RuO2 (P21/c) by r2SCAN -> C11 439 GPa, C12 191 GPa, C13 184 GPa, C22 308 GPa, C23 211 GPa, C33 405 GPa
Fe5Si3 (I4/mcm) by r2SCAN -> C11 374 GPa, C12 133 GPa, C13 80.5 GPa, C33 358 GPa, C44 79.6 GPa, C66 132 GPa
BaRuO₄ (No. 14) by r2SCAN -> C46 -4.3 GPa
YScMgZn (No. 99) by r2SCAN -> C11 85.0 GPa, C12 41.4 GPa, C13 47.4 GPa, C33 68.8 GPa, C44 55.3 GPa, C66 43.5 GPa
SrGe₂S₅ (No. 227) by r2SCAN+rVV10 -> C11 67.0 GPa, C12 22.9 GPa, C44 18.3 GPa
Ba₂VF₆ (No. 14) by r2SCAN+U -> C46 2.5 GPa
BiCrAsO6 (C2) by r2SCAN+U -> C44 60.8 GPa, C55 77.9 GPa, C66 63.7 GPa, C15 31.5 GPa, C25 -26.2 GPa, C35 8.6 GPa
Te2O3F2 (P-1) by r2SCAN+rVV10 -> C11 51.4 GPa, C12 29.4 GPa, C13 15.0 GPa, C22 68.1 GPa, C23 15.8 GPa, C33 75.5 GPa
NH₄N₅ (No. 54) by r2SCAN+rVV10 -> C44 4.0 GPa, C55 5.5 GPa, C66 11.2 GPa
PdGeTe (Pca21) by r2SCAN -> C44 33.4 GPa, C55 43.0 GPa, C66 33.3 GPa
SrCa₃La₂Sb₂O₁₂ (No. 1) by r2SCAN -> C44 72.7 GPa, C55 62.8 GPa, C66 70.6 GPa, C14 1.5 GPa, C15 -1.1 GPa, C16 4.4 GPa
Zr₆GaBi₂ (No. 189) by r2SCAN -> C11 188 GPa, C12 81.1 GPa, C13 75.1 GPa, C33 139 GPa, C44 63.2 GPa